DFT results

With DFT-r2SCAN, we obtain for a CrBa3N3(10-11) slab (P63/m) (spin-unpolarized) a surface energy σ of 0.60 J m⁻².